Ta2Zn3Al14Si [R-3m] by r2SCAN, for the best-conducting or the mean polarisation → lowest plasmon energy ħω_p (highest-conductivity or averaged polarization) 16.65 eV
LiMg2SbP [P3m1] by r2SCAN, for the best-conducting or the mean polarisation → lowest plasmon energy ħω_p (highest-conductivity or averaged polarization) 2.00 eV
Au10Ga2Al33N35 [P3m1], wavelength: 555, thickness: 200 by PBEsol, for the best-conducting or the mean polarisation (remark: above a zero of ε1 at 1.41 eV that is too damped to count) → lowest plasmon energy ħω_p (highest-conductivity or averaged polarization) 11.13 eV
Sc3Co2Ge3 [Cmcm] by r2SCAN, for the best-conducting or the mean polarisation (remark: above a zero of ε1 at 0.45 eV that is too damped to count) → lowest plasmon energy ħω_p (highest-conductivity or averaged polarization) 16.97 eV